DFT results

According to r²SCAN+rVV10, the Pnma SrZrO₃(010)/Fm3̄m Rh(100) interface (remark: this method missed its lab check) has a static dielectric constant κ of the film's parent bulk crystal perpendicular to the interface of 36.0 and an ion-clamped dielectric constant of the film's bulk crystal perpendicular to the film plane of 4.25.